Simulation summary

Si4Ge3Sn (No. 25), (010)-plane biaxial strain: +1.5% / DFT (PBEsol) / elastic strain energy 5.123 meV atom⁻¹ / average in-plane normal stress (+ tensile, − compressive) 2.427 GPa
MgNbOsGa (No. 216) / DFT (r2SCAN) / electron effective mass m* 0.39 m0
Y2Al2Ge3 (C2/m), (10-1) surface / DFT (r2SCAN) / surface energy per unit area 0.8 J/m^2
B2 PdCu, germanium atom occupying a copper lattice site, on 1 of 16 sublattice sites / DFT (PBEsol) / substitution energy E_sub -2.2 eV
FeNi3P2 (No. 72) / DFT (r2SCAN) / shear modulus of elasticity 68.8 GPa / elastic modulus (E) 186 GPa / ν 0.35 / ρ_calc 7.30 g/cm3 / bulk modulus of elasticity 202 GPa / universal anisotropic index 0.53
Y3SiS2 (Immm), (010) surface / r2SCAN+rVV10 / work function 2.9 eV
Ca2MgPt4Ge3 (No. 115) / DFT (r2SCAN) / imaginary part of the interband dielectric function at 3 eV 7.4 / imaginary part of the interband dielectric function at 5 eV 6.2
NiO2 (No. 227), temperature: 300 / Boltzmann equation in r2SCAN+U / isotropically averaged lattice contribution to the thermal conductivity at room temperature (DFT+U, r2SCAN functional) 96.0 W m⁻¹ K⁻¹ / lowest directional κL at room temperature (r2SCAN+U, phonon BTE) 95.99 W m⁻¹ K⁻¹ / lattice thermal conductivity anisotropy κ_max/κ_min at room temperature (r2SCAN+U, BTE) 1.00 / r2SCAN+U BTE mode-averaged phonon linewidth normalized by frequency at room temperature 0.16 % / wave-like tunneling fraction of the lattice thermal conductivity at room temperature from the Boltzmann transport equation with r2SCAN+U 0.61 %
TaPt4Al5 (No. 123), using the TaNi4Al5 cell parameters / DFT (PBEsol) / DOS within ~0.2 eV of EF 0.303 states/eV per atom
SnP15 (No. 2) / r2SCAN+rVV10 / maximum ρλ over the transport axes 439 ×10⁻¹⁶ Ω m²
CsRbNa2Ti2O6 (No. 38) / DFT (r2SCAN) / length of lattice vector a 5.588 Å / lattice constant b 5.950 Å / c lattice constant 11.07 Å / ρ_calc 4.116 g/cm3 / mean nearest-neighbor separation 2.110 Å / average distance from Ti to its 5 nearest neighbors 1.923 Å
SrYCuTeS2 (No. 63) / r2SCAN + spin-orbit coupling (remark: The undoped crystal's own electrons and holes change the coefficient by 10 μV/K or more up to 10¹⁸ per cm³ at 900 K, and the second set's often at heavier doping and lower temperature too. Those values hang on the gap, and on giving electrons and holes the same relaxation time. r2SCAN usually makes a gap too narrow. HSE06 gives these bands a gap of 1.42 eV) / intrinsic Seebeck coefficient at 600 K with DOS scattering -83 μV K⁻¹ / intrinsic Seebeck coefficient at 900 K with DOS scattering -41 μV K⁻¹
TaCu5Zn4 (No. 123) / DFT (r2SCAN) / DOS at EF with SOC 0.36 per eV per atom / atomisation energy per atom including spin-orbit effects 3.36 eV per atom
Ni (No. 166) / DFT (r2SCAN) / single-crystal elastic constant C11 371 GPa / single-crystal elastic constant C12 155 GPa / single-crystal elastic constant C13 118 GPa / single-crystal elastic constant C33 395 GPa / single-crystal elastic constant C44 82.8 GPa / single-crystal elastic constant C14 9.5 GPa
NiRh2Zn (No. 123) / DFT (r2SCAN) / EFG Vzz (Zn) -0.02 ×10²¹ V/m²
SrLa2Pt (R-3m) / DFT (r2SCAN) / net magnetic moment μ 0.1 μB per atom